First-principles data

Formula & Symmetry & Method & Result \\
\hline
PdCuZn2 & Pmmn & hybrid DFT (HSE06) & unit-cell volume (8 atoms) 109.6 Å³ \\
Mg$_{2}$SiGeO$_{6}$ & C2/m, monoclinic & DFT (r2SCAN) & unit-cell volume 172.2 Å³; number of formula units Z 2 \\
rutile TiO2 & P42/mnm & DFT (r2SCAN) & cell volume (Z = 2) 62.71 Å³ \\
SnO$_{2}$ & C2/c, monoclinic & rigid-ion Morse (force field) & unit cell volume (Z = 8) 402.7 Å³; volume per atom 16.78 Å³ \\
rutile MgF$_{2}$ & P4$_{2}$/mnm, tetragonal & DFT (r2SCAN) & conventional cell volume 65.10 Å³; number of formula units Z 2; volume per atom 10.85 Å³ \\
ScCu2 & I4/mmm & PBE+D3 & cell volume (Z = 2) 86.82 Å³ \\
Cu3ZrO4 & C2/c & DFT (r2SCAN) & unit cell volume 404.5 Å³; number of formula units Z 4 \\
ordered Ga$_{0.125}$Al$_{0.875}$As & P-4m2, tetragonal & DFT (PBEsol) & unit cell volume 365.2 Å³; number of atoms in the cell 16 \\
HgBeSe$_{2}$ & P3$_{1}$21, trigonal & r2SCAN+rVV10 & unit cell volume (Z = 3) 258.2 Å³; volume per atom 21.52 Å³ \\
LaGaTe$_{2}$ & Cmcm, orthorhombic & HSEsol & volume of the conventional unit cell 513.6 Å³; number of atoms in the cell 16; volume per atom 32.10 Å³ \\
BaSnO$_{3}$ & P6$_{3}$/mmc, hexagonal & PET-OMat-S (machine-learned potential) & unit-cell volume (30 atoms) 458.7 Å³ \\
CuAu-ordered InGaSb2 & P-4m2 & SevenNet-l3i5+D3(BJ) (machine-learned potential) & unit-cell volume (4 atoms) 126.0 Å³; volume per atom 31.49 Å³ \\
KAgF$_{2}$ & Fd-3m, cubic & DFT (r2SCAN) & volume of the unit cell (Z = 16) 1061 Å³ \\
Na(O$_{2}$)$_{2}$ & P2/m, monoclinic & hybrid DFT (HSE06) & unit cell volume (10 atoms) 164.8 Å³; volume per atom 16.48 Å³ \\
Mn$_{3}$CoP$_{3}$ & Pnma, orthorhombic & r2SCAN+rVV10 & unit cell volume (28 atoms) 345.8 Å³; volume per atom 12.35 Å³ \\
BaAg$_{2}$TiSe$_{4}$ & I222, orthorhombic & PET-MAD-S 1.6 (machine-learned potential) & volume of the unit cell 435.2 Å³; number of atoms in the cell 16; volume per atom 27.20 Å³ \\
Cs$_{2}$NbSbO$_{6}$ & Fm-3m, cubic & DFT (PBEsol) & conventional cell volume (40 atoms) 552.3 Å³; volume per atom 13.81 Å³ \\
ScTiN & R-3m, rhombohedral & DFT (r2SCAN) & unit cell volume (hexagonal axes) 254.0 Å³; number of formula units Z 6 \\
MgCdTe$_{2}$ & Amm2, orthorhombic & DFT (PBEsol) & volume of the unit cell 538.9 Å³; number of formula units Z 4 \\
Sc$_{2}$BiS & R-3m, rhombohedral & vdW-DF3-opt1 & unit cell volume (hexagonal axes) 254.9 Å³; number of atoms in the cell 12; volume per atom 21.24 Å³ \\
Hf5In2N3 & R-3m & PET-OMat-S (machine-learned potential) & unit-cell volume (hexagonal axes) 476.4 Å³; number of atoms in the cell 30 \\
RaSrSbH & P4/nmm, tetragonal & r2SCAN+rVV10 & unit cell volume 245.8 Å³; number of atoms in the cell 8; volume per atom 30.73 Å³ \\
PbZnSSe & R3m & DFT-LDA & unit cell volume (hexagonal axes) 317.5 Å³; number of atoms in the cell 12 \\
La$_{2}$In$_{2}$Ge$_{2}$O & I4/mmm, tetragonal & hybrid DFT (HSE06) & unit-cell volume 329.6 Å³; number of atoms in the cell 14 \\
KNaBeGeCl6 & R3 & hybrid DFT (HSE06) & cell volume V (hexagonal axes) 884.6 Å³; number of atoms in the cell 30 \\
LiYbSn & P-6m2, hexagonal & DFT (PBEsol) & volume of the conventional unit cell (Z = 3) 209.7 Å³ \\
MoI$_{2}$ & Cmce, orthorhombic & DFT (PBEsol) & cell volume V (Z = 24) 2552 Å³; volume per atom 35.44 Å³ \\
HfVAl$_{6}$ & P4/mmm, tetragonal & hybrid DFT (HSE06) & cell volume 126.2 Å³; number of atoms in the cell 8 \\
Bi$_{3}$NiO$_{6}$ & P1, triclinic & r2SCAN+U+rVV10 & volume of the conventional unit cell 904.8 Å³; number of formula units Z 6 \\
NiPS & P3m1, trigonal & r2SCAN+rVV10 & cell volume (3 atoms) 43.59 Å³; volume per atom 14.53 Å³ \\
La$_{2}$Pt$_{4}$Al$_{3}$ & Cmce, orthorhombic & DFT (r2SCAN) & unit-cell volume 686.9 Å³; number of atoms in the cell 36; volume per atom 19.08 Å³ \\
V3Sn & Pm-3n & DFT (r2SCAN) & unit cell volume 127.0 Å³; number of formula units Z 2 \\